Calculated properties

1. SrMgZn2H7F [Amm2, #38]: HSE (remark: doubtful: the cell and its end members may not have kept one structure) alloy formation enthalpy from the Cmmm parent compounds SrMgZn2F8 and SrMgZn2H8 -5.269 meV/atom